DFT results

HSE06 + SOC run on CuPt-ordered GaAlAs2 (R3m), electrons finished: highest power factor normalised by the relaxation time at 300 K with a Seebeck coefficient of magnitude no less than 100 microvolts per K = 1.3 ×10¹⁰ W/(m K² s), highest power factor normalised by the relaxation time at 600 K with a Seebeck coefficient of magnitude no less than 100 microvolts per K = 44 ×10¹⁰ W/(m K² s)
r2SCAN + SOC run on Mg5CdS6 (C2/m), holes finished: highest power factor normalised by the relaxation time at 300 K with a Seebeck coefficient of magnitude no less than 100 microvolts per K = 24 ×10¹⁰ W/(m K² s)
r2SCAN + SOC run on antifluorite Na2Te, holes finished: highest power factor normalised by the relaxation time at 300 K with a Seebeck coefficient of magnitude no less than 100 microvolts per K = 13 ×10¹⁰ W/(m K² s)
HSE06 + SOC run on Sn2P2S6 (R-3), CB electrons finished: peak thermoelectric power factor per relaxation time at 300 K = 20 ×10¹⁰ W/(m K² s), peak thermoelectric power factor per relaxation time at 600 K = 42 ×10¹⁰ W/(m K² s), peak thermoelectric power factor per relaxation time at 900 K = 57 ×10¹⁰ W/(m K² s)